First-principles data

Within r²SCAN, Ca2Au9Bi [R-3m] is found to have a σ_abs/V for a small spherical nanoparticle in water at λ = 400–700 nm of 20 μm²/μm³ and a σ_abs/V for a small spherical nanoparticle in water at λ = 700–1350 nm of 3.9 μm²/μm³.

Ca2ZrIr4Ga3 [P-4m2] was studied in r²SCAN, where its σ_abs/V for a small spherical nanoparticle in water at λ = 400–700 nm equals 15 μm²/μm³ and its σ_abs/V for a small spherical nanoparticle in water at λ = 700–1350 nm equals 5.8 μm²/μm³.

HfTiSbP [P-3m1] was studied in r²SCAN, where its σ_abs/V for a small spherical nanoparticle in water at λ = 400–700 nm equals 12 μm²/μm³ and its σ_abs/V for a small spherical nanoparticle in water at λ = 700–1350 nm equals 5.8 μm²/μm³.

Pd3Au2Bi2 [C2/m] was studied in r²SCAN, where its σ_abs/V for a small spherical nanoparticle in water at λ = 400–700 nm equals 14 μm²/μm³ and its σ_abs/V for a small spherical nanoparticle in water at λ = 700–1350 nm equals 4.4 μm²/μm³.

Within r²SCAN, NdCuSb2 [P4/nmm] is found to have a σ_abs/V for a small spherical nanoparticle in water at λ = 400–700 nm of 13 μm²/μm³ and a σ_abs/V for a small spherical nanoparticle in water at λ = 700–1350 nm of 6.3 μm²/μm³.

Within r²SCAN, Pd3B [Pnma] is found to have a σ_abs/V for a small spherical nanoparticle in water at λ = 400–700 nm of 18 μm²/μm³ and a σ_abs/V for a small spherical nanoparticle in water at λ = 700–1350 nm of 4.5 μm²/μm³.

Within r²SCAN, BaAg10Ga2 [Fmmm] is found to have a σ_abs/V for a small spherical nanoparticle in water at λ = 400–700 nm of 23 μm²/μm³ and a σ_abs/V for a small spherical nanoparticle in water at λ = 700–1350 nm of 2.6 μm²/μm³.

Within r²SCAN, Cu3Si [Pm-3n] is found to have a σ_abs/V for a small spherical nanoparticle in water at λ = 400–700 nm of 11 μm²/μm³ and a σ_abs/V for a small spherical nanoparticle in water at λ = 700–1350 nm of 3.9 μm²/μm³.

Within r²SCAN, Cu10GaAl6 [P-31m] is found to have a σ_abs/V for a small spherical nanoparticle in water at λ = 400–700 nm of 12 μm²/μm³ and a σ_abs/V for a small spherical nanoparticle in water at λ = 700–1350 nm of 4.4 μm²/μm³.

Sr4LaAg5 [P4/mmm] was studied in r²SCAN, where its σ_abs/V for a small spherical nanoparticle in water at λ = 400–700 nm equals 32 μm²/μm³ and its σ_abs/V for a small spherical nanoparticle in water at λ = 700–1350 nm equals 12 μm²/μm³.

RuRhPt2 [I-4m2] was studied in r²SCAN, where its σ_abs/V for a small spherical nanoparticle in water at λ = 400–700 nm equals 6.7 μm²/μm³ and its σ_abs/V for a small spherical nanoparticle in water at λ = 700–1350 nm equals 1.5 μm²/μm³.

Within r²SCAN, Zr3IrCu2 [Cmmm] is found to have a σ_abs/V for a small spherical nanoparticle in water at λ = 400–700 nm of 21 μm²/μm³ and a σ_abs/V for a small spherical nanoparticle in water at λ = 700–1350 nm of 4.3 μm²/μm³.

Within r2SCAN+rVV10, Sr3Bi4 [Cmcm] is found to have a σ_abs/V for a small spherical nanoparticle in water at λ = 400–700 nm of 16 μm²/μm³ and a σ_abs/V for a small spherical nanoparticle in water at λ = 700–1350 nm of 5.0 μm²/μm³.

HfZn2Ga5 [C2/m] was studied in r²SCAN, where its σ_abs/V for a small spherical nanoparticle in water at λ = 400–700 nm equals 7.6 μm²/μm³ and its σ_abs/V for a small spherical nanoparticle in water at λ = 700–1350 nm equals 3.0 μm²/μm³.

Er3Cu4Sn4 [Immm] was studied in r²SCAN, where its σ_abs/V for a small spherical nanoparticle in water at λ = 400–700 nm equals 12 μm²/μm³ and its σ_abs/V for a small spherical nanoparticle in water at λ = 700–1350 nm equals 4.9 μm²/μm³.

Within r²SCAN, BaCaZn3 [Cmcm] is found to have a σ_abs/V for a small spherical nanoparticle in water at λ = 400–700 nm of 44 μm²/μm³ and a σ_abs/V for a small spherical nanoparticle in water at λ = 700–1350 nm of 5.1 μm²/μm³.